compound & space group & method & result \\
\hline
SnPtS4 & P2/c, #13 & PET-OMat-S (machine-learned potential) & cell volume (24 atoms) 548.9 Å³ \\
Cr2F5 & C2/c, #15 & PET-OMat-S (machine-learned potential) & conventional cell volume 384.2 Å³; number of formula units Z 4 \\
NbZnAl2 & I4/mmm, #139 & r²SCAN & conventional cell volume 126.2 Å³; number of formula units Z 2; volume per atom 15.78 Å³ \\
rammelsbergite (NiAs2) & Pnnm & PBEsol & unit cell volume (Z = 2) 96.35 Å³ \\
CdZn4S4Se & R3m, #160 & Stillinger-Weber (force field) & conventional cell volume (hexagonal axes) 637.3 Å³; number of atoms in the cell 30 \\
PtAg5 & Cmmm & r²SCAN & unit cell volume (12 atoms) 202.0 Å³ \\
FeRuSi2 & P4/mmm, #123 & SOGGA11 & unit cell volume 47.48 Å³; number of atoms in the cell 4; volume per atom 11.87 Å³ \\
MoPt2Ni2 & C2/m, #12 & HSE06 & unit cell volume 132.1 Å³; number of atoms in the cell 10 \\
Hf2BTe MAX phase & - & r²SCAN & unit-cell volume 149.6 Å³; number of formula units Z 2 \\
Li2MnWO6 & R3 & r2SCAN+U & unit cell volume (hexagonal axes) 283.5 Å³; number of atoms in the cell 30 \\
RbYHf2O6 & C2/m, #12 & r2SCAN0 & cell volume V (Z = 12) 1926 Å³ \\
Ba2Pd3Sn4Ge & P-4m2, #115 & r²SCAN & volume of the conventional unit cell (Z = 1) 249.9 Å³ \\
RhAl & R-3m, #166 & PET-OMAD-S (machine-learned potential) & volume of the conventional unit cell (hexagonal axes, Z = 3) 78.57 Å³; volume per atom 13.10 Å³ \\
Ti3Mo4 & I4/mmm, #139 & PBEsol & cell volume V (14 atoms) 217.7 Å³ \\
LiAg2Bi3S6 & C2/m & r²SCAN & unit cell volume (24 atoms) 529.4 Å³; volume per atom 22.06 Å³ \\
Cs2RaSrI6 & P21/c & r2SCAN+rVV10 & unit cell volume (Z = 2) 1027 Å³ \\
ScInAlN3 & P3m1, #156 & PET-OMat-S (machine-learned potential) & conventional cell volume 65.97 Å³; number of formula units Z 1 \\
Ho3Hg & Pmc21, #26 & r²SCAN & conventional cell volume 449.0 Å³; number of atoms in the cell 16; volume per atom 28.06 Å³ \\
Cu2Mn(PO4)2 & P1, #1 & r2SCAN+U & volume of the unit cell (Z = 1) 148.1 Å³; volume per atom 11.39 Å³ \\
C7H5IO2 & P21 & PET-MAD-S 1.6+D3(BJ) (machine-learned potential) & unit cell volume (Z = 2) 351.7 Å³ \\
FeCo2Pt5 & Imma & r²SCAN & cell volume V (Z = 4) 451.1 Å³ \\
GeSiN2S & C2, #5 & r2SCAN+rVV10 & volume of the unit cell 872.4 Å³; number of formula units Z 12 \\
VCrB2 & Pm & r²SCAN & cell volume V 34.36 Å³; number of formula units Z 1 \\
RbTbCdTe3 & Cmcm, #63 & r²SCAN & cell volume V 877.9 Å³; number of formula units Z 4 \\